Simulation summary

We ran r²SCAN+rVV10 on the rutile RuO2(110)/cubic ScSe(100) interface and found that its work of separation is 3.82 J/m², its shortest distance across is 1.97 Å and its contact potential is 2.47 eV.
We ran r²SCAN+rVV10 on V2Te9 (space group C2/c, monoclinic) and found that its elastic constant (C44) is 3.9 GPa, its elastic constant (C55) is 14.2 GPa, its elastic constant (C66) is 7.8 GPa, its elastic constant (C15) is 4.2 GPa, its elastic constant (C25) is 3.1 GPa and its elastic constant (C35) is 7.5 GPa.
When GaSi2Se (space group P-3m1) (temperature: 300) is calculated with r²SCAN+rVV10, the lattice thermal conductivity along c at 300 K by the Boltzmann equation in r2SCAN is 0.96 W/(m K).
We ran DFT (r2SCAN) on CsLiHfS3 (space group Cmcm, orthorhombic) and found that its quadrupole coupling size (Li) is 0.028 MHz, its highest NQR line (Li) is 0.015 MHz, its field gradient Vzz (Hf) is 7.62 ×10²¹ V/m², its field gradient's asymmetry (Hf) is 0.70, its quadrupole coupling size (Hf) is 621 MHz and its highest NQR line (Hf) is 126 MHz.
When BaPd2Ga (space group Pmmn, orthorhombic) is calculated with DFT (PBEsol), the density of states within about 0.4 eV of the Fermi level is 0.381 states/eV per atom.
We ran r²SCAN+rVV10 shifted to the HSE06 gap on C12H8F2OS (space group P-1) and found that its onset of direct absorption at 1 per μm is 3.86 eV, its calculated onset above band gap is 0.09 eV, its onset of direct absorption at 10 per μm is 3.89 eV, its direct absorption at 589 nm is 0.00 per μm and its efficiency of an ideal solar cell 0.5 μm thick by direct absorption is 0.2 %.
When melilite-type Ba2ZnGe2O7 is calculated with DFT (r2SCAN), the electrons per atom (filled shells, Ba 5p) is 5.9, the band centre from the valence band top (filled shells, Ba 5p) is -10.16 eV, the electrons per atom (filled shells, Zn 3d) is 9.9, the band centre from the valence band top (filled shells, Zn 3d) is -3.69 eV, the electrons per atom (filled shells, Ge 4s) is 0.5 and the band centre from the valence band top (filled shells, Ge 4s) is -6.58 eV.
We ran DFT (r2SCAN) on Sr5In5Si (space group P-6m2, hexagonal) and found that its width of hyperbolic range is 0.00 eV and its mean interband ε2 from 800 to 2500 nm is 29.
When Mg2STe (space group I-42d) is calculated with PBEsol+D3, the formation energy is -1.1 eV per atom.
We ran r²SCAN shifted to the HSE06 gap on CuAuGa2S4 (space group I-4, tetragonal) and found that its refractive index at long wavelengths is 2.68, its electronic permittivity is 7.16, its refractive index at 589 nm is 2.93, its birefringence at long wavelengths is 0.035, its birefringence at 589 nm is 0.113 and its onset of direct absorption at 1 per μm is 1.75 eV.
We ran DFT (r2SCAN) on Hf2Fe2Si2C (space group C2/m, monoclinic) and found that its states at the Fermi level per eV per atom of its element (Hf 5d) is 0.43, its states at the Fermi level per eV per atom of its element (Fe 3d) is 0.60, its states at the Fermi level per eV per atom of its element (Si 3p) is 0.090 and its states at the Fermi level per eV per atom of its element (C 2p) is 0.067.
When a N_O center in low-BaSi2O5 (Wyckoff 4c, x = 0.34, y = 0.25, z = 0.04) is calculated with r²SCAN with HSE06 band edges (remark: further charges may be stable), the transition level above valence band (0/-1) is 2.59 eV and the transition level below conduction band (0/-1) is 4.02 eV.
We ran hybrid DFT (HSE06) on CuIn3P2S2 (space group P-4m2, tetragonal) and found that its calculated least direct gap is 1.06 eV.
We ran DFT (r2SCAN) on TiMo (space group Amm2) and found that its volume is 16 Å³ per atom.
When AgVF6 (space group C2/m, monoclinic) is calculated with DFT (r2SCAN), the magnetic moment is 0.0 μB per atom.
We ran r²SCAN+rVV10 with HSE06 band edges on cubic BaSe(100)/orthorhombic CaCl2(010) and found that its valence offset (film less substrate) is 2.87 eV and its conduction offset (film less substrate) is -1.50 eV.
When a CrP2/6H-SiC(0001) Schottky contact is calculated with r²SCAN with HSE06 band edges (remark: this method failed its lab check), the electron barrier is 0.30 eV and the hole barrier is 2.61 eV.
When LiNiGaF6 (space group P42nm) is calculated with hybrid DFT (HSE06), the calculated least direct gap is 6.58 eV.
When P at infinite dilution in Fe2Si (space group P-3m1, trigonal) is calculated with DFT (r2SCAN) (remark: it replaces Si), the heat of solution at saturation is 0.69 eV and the change of volume is -0.3 Å³ per solute atom.
When the (100) Pd5SnSi surface (space group P4/mmm, tetragonal) (terminated by half a layer of Pd2Sn, with Pd3Si beneath) is calculated with DFT (r2SCAN), the outer atoms move out from slab middle (Pd) is -0.14 Å and the outer atoms move out from slab middle (Sn) is -0.10 Å.
When La2Cd2SbPO2 (space group P4mm) is calculated with r²SCAN shifted to the HSE06 gap, the refractive index at 589 nm (across c) is 3.71 and the refractive index at 589 nm (along c) is 3.63.
We ran DFT (r2SCAN) on Cr6Pt (space group R-3) and found that its density is 8.70 g/cm³, its energy above competing phases is 106 meV/atom, its cohesive energy is 3.83 eV/atom and its states at Fermi level is 0.54 per eV per atom.
We ran hybrid DFT (HSE06) on the (112) InAlSb2 surface (space group P-4m2, tetragonal) (InAlSb2-terminated, with InAlSb2 beneath, from the bulk band edges) and found that its surface ionization energy is 5.0 eV.
When NbS2Cl2 (space group C2/m, monoclinic) is calculated with r²SCAN+rVV10, the bulk over shear modulus is 1.64, the longitudinal sound speed is 3.99 km/s, the transverse sound speed is 2.31 km/s, the mean sound speed is 2.57 km/s, the Debye temperature is 274 K and the minimum lattice thermal conductivity is 0.62 W/(m K).
When InVBr4 (space group C2/m, monoclinic) is calculated with r²SCAN+U+rVV10, the electrons per atom (filled shells, In 5s) is 1.5, the band centre from the Fermi level (filled shells, In 5s) is -4.33 eV, the electrons per atom (filled shells, In 5p) is 1.2, the electrons per atom (filled shells, V 3d) is 3.6, the band centre from the Fermi level (filled shells, V 3d) is -2.07 eV and the electrons per atom (filled shells, Br 4p) is 5.4.
We ran DFT (PBEsol) on SrZnGaN (space group P4/nmm, tetragonal) (remark: doubtful) and found that its density of states within about 0.2 eV of the Fermi level is 0.264 states/eV per atom.
We ran DFT (r2SCAN) on LaNiRh2B (space group P4/mmm, tetragonal) and found that its elastic constant (C11) is 281 GPa, its elastic constant (C12) is 124 GPa, its elastic constant (C13) is 106 GPa, its elastic constant (C33) is 266 GPa, its elastic constant (C44) is 37.7 GPa and its elastic constant (C66) is 52.2 GPa.
We ran r²SCAN+rVV10 on (H3O)2C2O2N8 (space group C2/m, monoclinic) (remark: has imaginary modes) and found that its most imaginary phonon frequency is -117 cm-1, its highest phonon frequency is 3073 cm-1 and its highest longitudinal phonon frequency at gamma is 3073 cm-1.
When TaRhB2 (space group Pnma, orthorhombic) is calculated with DFT (r2SCAN), the mean Bader basin volume (Ta) is 11.9 Å³, the mean Bader basin volume (Rh) is 14.6 Å³ and the mean Bader basin volume (B) is 8.0 Å³.
We ran r²SCAN+rVV10 with HSE06 band edges on interstitial H in MgZnSe2 (space group P3m1) and found that its transition level above valence band (+1/-1) is 1.62 eV and its transition level below conduction band (+1/-1) is 1.15 eV.
We ran DFT (r2SCAN) on MgHfRhCu (space group F-43m) and found that its colour CIELAB (L*) is 66, its colour CIELAB (a*) is 5, its colour CIELAB (b*) is -8 and its colour CIELAB (C*) is 10.
We ran DFT (r2SCAN) on Rh5Ga4Ge (space group P4/mmm, tetragonal) and found that its shear modulus is 55.5 GPa, its Young's modulus is 153 GPa, its Poisson ratio is 0.38, its density is 10.5 g/cm³, its hydrostatic bulk modulus is 206 GPa and its universal anisotropy index is 1.4.